According to DFT-LDA, Fe<sub>2</sub>CoPt (Amm2) (remark: another spin order may be lower) has a magnetic moment of 7.14 μB per formula unit.
According to r2SCAN meta-GGA, BaSb<sub>2</sub>O<sub>6</sub> (P-31m) has a magnetic moment per formula unit of 0.00 μB.